Computed values

Formula & Space group & Functional & Result \\
\hline
Cl$_6$CoPuRb & P312 & r2SCAN+U & ΔH$_f$ -1.94 eV/atom \\
CrF$_4$Li & P2$_1$/c & r2SCAN+U & Cr 3d orbital occupancy per atom 3.9; centroid of the occupied Cr 3d PDOS (E$_{VBM}$ = 0) -2.15 eV; F 2p orbital occupancy per atom 5.7; centroid of the occupied F 2p PDOS (E$_{VBM}$ = 0) -3.67 eV \\
P-3m1 HfS2(0001) on R-3m Ba3As2O8(0001) & - & r2SCAN+rVV10 with HSE06 band edges & valence band offset of HfS$_2$ with respect to Ba$_3$As$_2$O$_8$ -0.79 eV; conduction band offset of HfS$_2$ with respect to Ba$_3$As$_2$O$_8$ -5.21 eV \\
Au$_2$CrPd$_9$ & P4/mmm & r2SCAN & near-Fermi-level density of states (DOS, window half-width ≈ 0.4 eV) 1.160 states/eV per atom; spin polarisation near the Fermi level 19.39 %; highest spin moment of any atom 3.339 Bohr magnetons \\